Computed values

| Formula | Symmetry | Case | Functional | Remark | Result | expt. |
|---|---|---|---|---|---|---|
| cubic yttrium(III) oxide (Y2O3) | Ia-3, cubic | - | r²SCAN, harmonic, at constant volume | - | r2SCAN harmonic phonon heat capacity at 298 K 100.5 J/(mol K) | heat capacity = 103.1 J/(mol K) |
| tetragonal Ca3LaZn4 intermetallic | P4/mmm, tetragonal | - | DFT (r2SCAN) | - | ΔE_hull 31 meV/atom; cohesive energy 2.26 eV atom⁻¹; density of states at the Fermi energy 0.63 per eV per atom; bare Sommerfeld coefficient 12.00 mJ/(mol K²); mass density 4.32 g/cm³ | - |
| monoclinic Nd5Ir2 intermetallic | C2/c, monoclinic | - | DFT (r2SCAN) | 4f levels left out | ΔE_hull 0.0 meV/atom; density of states at the Fermi energy 0.95 per eV per atom; bare Sommerfeld coefficient 15.61 mJ/(mol K²); mass density 9.06 g/cm³; SOC-corrected formation energy -0.585 eV atom⁻¹ | - |
| CuCd2GaSe4 | I-42m | - | r²SCAN+rVV10 | - | constant-volume heat capacity (Cv, 50 K) 78.4 J/(mol K); constant-volume heat capacity (Cv, 100 K) 140.8 J/(mol K); constant-volume heat capacity (Cv, 200 K) 180.8 J/(mol K); constant-volume heat capacity (Cv, 298 K) 190.4 J/(mol K); constant-volume heat capacity (Cv, 600 K) 197.6 J/(mol K); constant-volume heat capacity (Cv, 1000 K) 198.4 J/(mol K) | - |
| hexagonal Zr3CoNi2Al3 intermetallic | P-62m, hexagonal | - | DFT (r2SCAN) | - | ΔE_hull 29 meV/atom; cohesive energy 5.26 eV atom⁻¹; density of states at the Fermi energy 0.64 per eV per atom; bare Sommerfeld coefficient 13.50 mJ/(mol K²); mass density 6.21 g/cm³ | - |
| amorphous Hf69Nb25Bi6 oxide | - | - | r²SCAN+rVV10 | a learned potential made the glass | S_vib at T = 300 K 2.45 k_B per atom; vibrational zero-point energy 68.0 meV/atom | - |
| Ho4RhCd | F-43m | - | DFT (r2SCAN) | - | ΔE_hull 0.0 meV/atom; density of states at the Fermi energy 0.80 per eV per atom; bare Sommerfeld coefficient 11.34 mJ/(mol K²); mass density 9.55 g/cm³ | - |
| rhombohedral BaPdNiGa intermetallic | R3m, rhombohedral | - | PBEsol+DMFT | - | Sommerfeld parameter γ 6.040 mJ/(mol K²) | - |
| hexagonal VCoIr intermetallic | P63/mmc, hexagonal | - | DFT (r2SCAN) | - | ΔE_hull 47 meV/atom; cohesive energy 5.86 eV atom⁻¹; density of states at the Fermi energy 0.42 per eV per atom; bare Sommerfeld coefficient 2.97 mJ/(mol K²); mass density 13.37 g/cm³; SOC-corrected formation energy -0.361 eV atom⁻¹ | - |
| hexagonal HfRh6SiP3 | P-6, hexagonal | - | DFT (r2SCAN) | - | ΔE_hull 53 meV/atom; cohesive energy 5.81 eV atom⁻¹; density of states at the Fermi energy 0.30 per eV per atom; bare Sommerfeld coefficient 7.7 mJ/(mol K²); mass density 9.82 g/cm³; SOC-corrected formation energy -0.917 eV atom⁻¹ | - |
| tetragonal Co2Cu2Al intermetallic | I4/mmm, tetragonal | (001) face, 14.2 Å film | PBEsol+DMFT | - | Sommerfeld parameter γ 30.110 mJ/(mol K²) | - |
| amorphous Al25O60Y15 | - | - | r²SCAN+rVV10 | a learned potential made the glass | S_vib at T = 300 K 1.98 k_B per atom; vibrational zero-point energy 79.3 meV/atom | - |
| orthorhombic Ca2RhCuGa intermetallic | Imm2, orthorhombic | - | PBEsol+DMFT | - | Sommerfeld parameter γ 5.330 mJ/(mol K²) | - |
| tetragonal La5Mg4Cu4 intermetallic | I4/m, tetragonal | - | DFT (r2SCAN) | - | ΔE_hull 65 meV/atom; cohesive energy 3.34 eV atom⁻¹; density of states at the Fermi energy 0.88 per eV per atom; bare Sommerfeld coefficient 26.8 mJ/(mol K²); mass density 5.39 g/cm³ | - |
| trigonal SrMg2Bi2 intermetallic | P-3m1, trigonal | - | DFT (PBEsol) | - | S(298.15 K) 209.65 J/(mol K) | - |
| tetragonal Ra2ScO3F | I4mm, tetragonal | - | DFT (r2SCAN) | - | 50 K vibrational entropy 24.5 J/(mol K); 100 K vibrational entropy 69.3 J/(mol K); 200 K vibrational entropy 146.3 J/(mol K); 298 K vibrational entropy 203.7 J/(mol K); 600 K vibrational entropy 316.4 J/(mol K); 1000 K vibrational entropy 403.9 J/(mol K) | - |
| rhombohedral Mg2GaSbO6 | R3, rhombohedral | - | DFT (r2SCAN) | - | 50 K vibrational entropy 4 J/(mol K); 100 K vibrational entropy 25 J/(mol K); 200 K vibrational entropy 89 J/(mol K); 298 K vibrational entropy 153 J/(mol K); 600 K vibrational entropy 299 J/(mol K); 1000 K vibrational entropy 420 J/(mol K) | - |
| CaCo2Si2 | - | (100) film, about 10 Å thick | PBEsol+DMFT | - | Sommerfeld parameter γ 11.650 mJ/(mol K²) | - |
| orthorhombic Y2Co2Ga intermetallic | Immm, orthorhombic | - | PBEsol+DMFT | - | Sommerfeld parameter γ 13.765 mJ/(mol K²) | - |
| cubic LaAu4In intermetallic | F-43m, cubic | - | DFT (r2SCAN) | - | ΔE_hull 106 meV/atom; cohesive energy 3.86 eV atom⁻¹; density of states at the Fermi energy 0.14 per eV per atom; bare Sommerfeld coefficient 1.98 mJ/(mol K²); mass density 13.57 g/cm³; SOC-corrected formation energy -0.531 eV atom⁻¹ | - |
| monoclinic La6Ru2PdBr3 (lanthanum ruthenium palladium bromide) | C2/m, monoclinic | - | r²SCAN+rVV10 | - | ΔE_hull 0.0 meV/atom; cohesive energy 5.09 eV atom⁻¹; density of states at the Fermi energy 0.37 per eV per atom; bare Sommerfeld coefficient 10.4 mJ/(mol K²); mass density 6.52 g/cm³ | - |
| orthorhombic Ti6WCo5 intermetallic | Immm, orthorhombic | - | DFT (r2SCAN) | - | ΔE_hull 34 meV/atom; cohesive energy 5.29 eV atom⁻¹; density of states at the Fermi energy 0.50 per eV per atom; bare Sommerfeld coefficient 14.0 mJ/(mol K²); mass density 7.70 g/cm³; SOC-corrected formation energy -0.311 eV atom⁻¹ | - |
| tetragonal Ca5S4Se | I4/mmm, tetragonal | - | PET-OMAD-S (machine-learned potential) | - | lowest zone-center optical phonon frequency (negative if imaginary) 63.91 1/cm; orientation-averaged linear thermal expansion coefficient αL(300 K) 13.98 ×10⁻⁶ K⁻¹; Grüneisen parameter at 300 K 1.460; constant-pressure heat capacity at 300 K 236.7 J/(mol K); S(298.15 K) 305.1 J/(mol K) | - |
| Au5Sn co-doped with Fe (4 of 20 Au sites) and Bi (1 of 4 Sn sites) | - | - | DFT (r2SCAN) | it fails the test of stability | ΔV/V on formation from the elements -3.14 %; formation enthalpy 0.0751 eV/atom; signed distance to the convex hull of competing phases (negative if stable) 0.1233 eV/atom | - |
| hexagonal Ni6Sn2Si (nickel tin silicide) | P-62m, hexagonal | - | DFT (r2SCAN) | - | ΔE_hull 86 meV/atom; cohesive energy 4.57 eV atom⁻¹; density of states at the Fermi energy 0.26 per eV per atom; bare Sommerfeld coefficient 5.49 mJ/(mol K²); mass density 8.67 g/cm³; SOC-corrected formation energy -0.227 eV atom⁻¹ | - |
| hexagonal Sc3Hf3FeAs2 (scandium hafnium iron arsenide) | P-62m, hexagonal | - | DFT (r2SCAN) | - | ΔE_hull 79 meV/atom; cohesive energy 5.32 eV atom⁻¹; density of states at the Fermi energy 0.59 per eV per atom; bare Sommerfeld coefficient 12.51 mJ/(mol K²); mass density 8.21 g/cm³; SOC-corrected formation energy -0.702 eV atom⁻¹ | - |
| CuAl8 intermetallic | - | (100) film, about 8 Å thick ({110} on the underlying cubic axes), with Ti for the outermost Al | PBEsol+DMFT | - | Sommerfeld parameter γ 25.344 mJ/(mol K²) | - |
| tetragonal SrY4Al5 intermetallic | P4/mmm, tetragonal | - | DFT (r2SCAN) | - | ΔE_hull 95 meV/atom; cohesive energy 3.99 eV atom⁻¹; density of states at the Fermi energy 0.40 per eV per atom; bare Sommerfeld coefficient 9.5 mJ/(mol K²); mass density 3.89 g/cm³ | - |
| rhombohedral Ba3Pd7In2 intermetallic | R-3m, rhombohedral | - | DFT (r2SCAN) | - | ΔE_hull 46 meV/atom; cohesive energy 3.93 eV atom⁻¹; density of states at the Fermi energy 0.39 per eV per atom; bare Sommerfeld coefficient 11.0 mJ/(mol K²); mass density 8.75 g/cm³ | - |
| tetragonal Sr2Au4Zn3Ga intermetallic | P-4m2, tetragonal | - | DFT (r2SCAN) | - | ΔE_hull 4 meV/atom; cohesive energy 3.03 eV atom⁻¹; density of states at the Fermi energy 0.40 per eV per atom; bare Sommerfeld coefficient 9.3 mJ/(mol K²); mass density 9.58 g/cm³; SOC-corrected formation energy -0.586 eV atom⁻¹ | - |
| tetragonal Sc3Au2In intermetallic | P4/mmm, tetragonal | - | DFT (r2SCAN) | - | ΔE_hull 17 meV/atom; cohesive energy 4.30 eV atom⁻¹; density of states at the Fermi energy 0.69 per eV per atom; bare Sommerfeld coefficient 9.72 mJ/(mol K²); mass density 8.73 g/cm³; SOC-corrected formation energy -0.772 eV atom⁻¹ | - |
| Ir2Ni | P-3m1 | +1% uniaxial strain along [11-20] | PBEsol+DMFT | - | Sommerfeld parameter γ 10.701 mJ/(mol K²) | - |